In5GaP6 [P-4m2] was studied in PET-MAD-S 1.6 (machine-learned potential), where its lowest optical phonon at the zone centre (negative if imaginary) equals 48.69 cm⁻¹, its mean lattice thermal conductivity at 300 K equals 36.29 W/(m K), its lattice thermal conductivity across the c axis at 300 K equals 39.49 W/(m K), its lattice thermal conductivity along the c axis at 300 K equals 29.89 W/(m K) and its mean lattice thermal conductivity at 300 K with a single isotope of each element equals 36.72 W/(m K).
Within PBEsol+DMFT, the (100) surface of FeTi2Si2 [P4/mbm] (6.0 Å film) is found to have a largest lasting moment of a d shell in the paramagnet of 1.173 μB, a largest instantaneous moment of a d shell of 2.108 μB and a mass enhancement of the quasiparticles of 1.956.
Rb4YPu3O12 [Immm] was studied in r2SCAN+U, where its formation energy equals -2.72 eV per atom.
Co₃Ni₂Rh₂ [C2/m, No. 12] was studied in r2SCAN, where its field gradient Vzz (Ni) equals -1.02 ×10²¹ V/m², its field gradient's asymmetry (Ni) equals 0.59, its quadrupole coupling size (Ni) equals 4.00 MHz, its highest NQR line (Ni) equals 2.11 MHz, its field gradient Vzz (Rh) equals 1.69 ×10²¹ V/m² and its field gradient's asymmetry (Rh) equals 0.00.
URhGa [P-62m, No. 189] was studied in r2SCAN, where its electrons per atom (filled shells, Ga 4s) equals 1.0, its band centre from the Fermi level (filled shells, Ga 4s) equals -6.57 eV, its electrons per atom (filled shells, Ga 4p) equals 1.9 and its band centre from the Fermi level (filled shells, Ga 4p) equals -2.73 eV.
Within PET-OMAD-S (machine-learned potential), W₅Mo₄ [I4/mmm, No. 139] (+4.5% [110] uniaxial strain, lateral dimensions fixed) is found to have an energy relative to the unstrained cell of 37.88 meV/atom and a uniaxial stress, positive in tension of 16.66 GPa.
Within r2SCAN, Nb₅Al₂C₃ [R-3m, No. 166] is found to have a reflectance (450 nm) of 49 %, a reflectance (550 nm) of 51 %, a reflectance (633 nm) of 55 % and a reflectance (650 nm) of 56 %.
RbLiSnS₂ [C2/m, No. 12] was studied in r2SCAN+rVV10, where its field gradient Vzz (Rb) equals -5.29 ×10²¹ V/m², its field gradient's asymmetry (Rb) equals 0.20, its quadrupole coupling size (Rb) equals 17.1 MHz, its highest NQR line (Rb) equals 8.60 MHz, its field gradient Vzz (Li) equals 0.049 ×10²¹ V/m² and its field gradient's asymmetry (Li) equals 0.92.
Within r2SCAN+SOC, a substitutional arsenic impurity at the silicon site (site 2 of 2) in LaThPt₄Si₄ [C2/m, No. 12] (substituted fraction x = 1/12) is found to have a density of states within about 0.4 eV of the Fermi level of 0.378 states/eV per atom.
Within r2SCAN, Sr4CrN4 [Pnma] is found to have a hole mass (along b) of 0.52 m_e, a hole mass (along c) of 12 m_e and a hole mass (along a) of 44 m_e.
Within r2SCAN+rVV10, CsSnICl₂ [P2₁/m, No. 11] is found to have a hole mass (along a) of 0.24 m_e, a hole mass (along b) of 12 m_e and a hole mass (normal to the ab plane) of 16 m_e.
Within r2SCAN+rVV10, Er₂TiS₅ [C2/c, No. 15] is found to have a density of 5.70 g/cm³ and an energy above competing phases of 51 meV/atom.
Within r2SCAN, K3Cr2NpS6 [C2/m] is found to have a cohesive energy of 4.07 eV/atom and a density of 3.99 g/cm³.
La₂FeIr₄Sn₃ [P-4m2, No. 115] (lattice fixed to that of La₂FeIr₄Ge₃) was studied in PBEsol, where its density of states within about 0.2 eV of the Fermi level equals 0.587 states/eV per atom, its spin polarisation near the Fermi level equals -11.92 %, its shear modulus (Hill average) equals 45.39 GPa, its Young's modulus (Hill average) equals 128.4 GPa, its elastic constant C11 equals 289.1 GPa and its elastic constant C12 equals 205.7 GPa.
InCrAsO₆ [P4₂nm, No. 102] was studied in r2SCAN+U, where its Curie temperature equals 44 K, its mean field temperature equals 56 K, its Curie Weiss temperature equals 56 K, its magnon bandwidth equals 22 meV, its spin wave stiffness equals 61 meV Å² and its exchange stiffness equals 0.52 pJ/m.
Pb₆SnSe₇ [I4/mmm, No. 139] was studied in PBEsol (remark: without LO-TO splitting), where its highest zone-center phonon equals 147 cm⁻¹.
Within r2SCAN, SmN [Fm-3m] (remark: 4f levels left out) is found to have a density of 8.46 g/cm³. In experiments on SmN (Fm-3m), the density is 8.5 g/cm³ (cubic, theoretical density).
Within PBEsol, Y₂NiMg [P4/mmm, No. 123] (lattice fixed to that of Y₂NiZn) (remark: doubtful) is found to have a resistivity from phonons at 300 K (along c) of 37.28 μΩ cm.
Within HSE06, interstitial Se in AgCu2TaSe4 [P-42m] is found to have a transition level above valence band (+1/0) of 0.15 eV and a transition level below conduction band (+1/0) of 2.16 eV.
B3 BeSe was studied in HSE06, where its calculated least direct gap equals 5.38 eV, its calculated band gap with spin-orbit coupling equals 3.34 eV and its calculated least direct gap with spin-orbit coupling equals 5.23 eV. As measured, it has a smallest direct gap of 5.5 eV (zincblende, direct gap at zone centre) and a band gap of 4.2 eV.
CdMn4O5 [I-4] was studied in r2SCAN+U, where its largest atomic moment equals 4.02 μB, its magnetisation equals 0.00 T and its lead of parallel spins over the best other order equals -120 meV per magnetic atom.
SrSe₂O₅ [P-1, No. 2] (T = 300 K) was studied in r2SCAN, where its lattice thermal conductivity equals 1.3 W/(m K), its isotopically pure lattice thermal conductivity equals 1.3 W/(m K), its lattice thermal conductivity in 100 nm grains equals 1.0 W/(m K), its lattice thermal diffusivity equals 0.62 mm²/s, its isochoric heat capacity equals 2.02 MJ/(m³ K) and its heat capacity weighted anharmonic linewidth percent of frequency equals 3.0.
Ag(111)/Ti₂N(111) was studied in r2SCAN+rVV10, where its work of separation equals 2.09 J/m², its work of adhesion (at most twice the metal's surface energy) equals 2.09 J/m², its contact angle equals 46 degrees and its spacing equals 2.40 Å.
C on Al's site next to Ga on Al's site in α-Al2O3 [R-3c] was studied in HSE06 (remark: C_Al–Ga_Al(-1) has rearranged away from the named sites), where its metastable transition level above valence band (0/-1) equals 4.77 eV, its metastable transition level below conduction band (0/-1) equals 3.34 eV, its metastable transition level above valence band (-1/-2) equals 6.39 eV and its metastable transition level below conduction band (-1/-2) equals 1.71 eV.